Calculated properties

According to LDA, MoP2 (space group C2/m) has a unit cell volume of 170.0 Å³ and a number of formula units Z of 4. At the PBEsol level, Cs2PbGe2Te4 (space group C2/m) shows a unit cell volume of 644.8 Å³, a number of formula units Z of 2 and a volume per atom of 35.82 Å³. According to r2SCAN, YSc3In2N6 (yttrium scandium indium nitride) (space group No. 10) has a cell volume (Z = 1) of 148.2 Å³. According to r2SCAN, BaCO3 (space group No. 160) has a volume of the unit cell (hexagonal axes, 15 atoms) of 223.9 Å³ and a volume per atom of 14.92 Å³. At the vdW-DF-cx level, Ga4SnSe7 (gallium tin selenide) (space group No. 7) shows a unit cell volume of 630.2 Å³ and a number of atoms in the cell of 24. According to r2SCAN+rVV10, La2(CN2)3 (space group C2/c) has a unit cell volume (Z = 4) of 608.5 Å³. According to vdW-DF3-opt1, H8N2ClF (space group No. 216) has a unit cell volume (Z = 4) of 363.7 Å³. According to r2SCAN, BiScSe3 (bismuth scandium selenide) (space group No. 62) has a volume of the conventional unit cell of 544.4 Å³ and a number of formula units Z of 4. At the PBEsol level, Co8Sn (space group I4/mmm) shows a conventional cell volume of 203.5 Å³ and a number of atoms in the cell of 18. According to PET-OMat-S (machine-learned potential), Pt4AgPdSn2 intermetallic (space group No. 160) has a volume of the conventional unit cell (hexagonal axes) of 411.9 Å³ and a number of formula units Z of 3. According to r2SCAN, La2Ni2GeSi (space group No. 187) has a conventional cell volume (6 atoms) of 125.6 Å³. According to HSE06, LuMnO3 (lutetium manganese oxide) (space group No. 185) has a conventional cell volume (Z = 6) of 358.5 Å³. At the HSE06 level, La2Pt2O7 (space group Fd-3m) shows a volume of the unit cell of 1154 Å³ and a number of formula units Z of 8. According to r2SCAN, Mg5ZnAl2 intermetallic (space group No. 63) has a unit cell volume of 635.5 Å³, a number of formula units Z of 4 and a volume per atom of 19.86 Å³. According to r2SCANh, Be16SnGe15As32 (space group No. 81) has a conventional cell volume of 1267 Å³, a number of formula units Z of 1 and a volume per atom of 19.80 Å³. According to PBEsol, PtNiCu6 (space group P4/mmm) has a conventional cell volume of 93.57 Å³ and a number of formula units Z of 1.